{"compound": "WMoSi3C5", "space_group": "R3m", "method": "SG4", "cell volume V (hexagonal axes, 30 atoms) [Å³]": 336.0}
{"compound": "ZnBi2ZrO6", "space_group": "R3", "method": "TM", "unit cell volume (hexagonal axes, 30 atoms) [Å³]": 407.7}
{"compound": "AgCo(SO4)2", "space_group": "C2/m", "method": "r2SCAN+U", "conventional cell volume [Å³]": 294.0, "number of atoms in the cell": 24}
{"compound": "YInSe3", "space_group": "R3m", "method": "r2SCAN+rVV10", "conventional cell volume (hexagonal axes) [Å³]": 429.1, "number of atoms in the cell": 15}
{"compound": "zinc-blende ZnS", "method": "optB88-vdW", "cell volume V (Z = 4) [Å³]": 163.4}
{"compound": "BaSb2O6 (barium antimonate)", "space_group": "P-31m", "method": "r2SCAN meta-GGA", "unit-cell volume [Å³]": 142.5, "number of atoms in the cell": 9}
{"compound": "Mg4CBr4", "space_group": "I4/mmm", "method": "DFT (PBE)", "unit cell volume [Å³]": 364.6, "number of formula units Z": 2}
{"compound": "BaZn", "space_group": "Pm-3m", "method": "PBE+D3(BJ)", "volume of the unit cell [Å³]": 64.98, "number of atoms in the cell": 2}